Task: estimate the r²SCAN+rVV10 result for barium niobium oxide (Ba2NbO4) (I4/mmm, tetragonal).
Answer: magnetization M 0.00 Bohr magnetons per atom

Q: What does r2SCAN meta-GGA give for chalcopyrite CuInS2 (I-42d)?
A: The ion-clamped dielectric constant (r²SCAN) is 9.22.
When it is measured, the electronic permittivity is 6.3 (298 K, from refractive index squared).

Q: What does r²SCAN+rVV10 give for thallium tin telluride (Tl2SnTe5) (I4/mcm, tetragonal)?
A: The ρ is 7.24 g/cm^3, the signed distance to the hull of all other phases (positive above) is -1 meV atom⁻¹ and the energy of cohesion is 2.82 eV/atom.
When it is measured, the density is 7.4 g/cm³ (tetragonal, X-ray density, calculated from lattice parameters).

Q: What does DFT (PBE) give for a neutral Al vacancy (site 2 of 3) in Al3BP4 (Cm) (32-atom cell, from the pure elements) (remark: doubtful: the cell, or its vacuum, may be too small for this result)?
A: The energy of formation is 3.03 eV.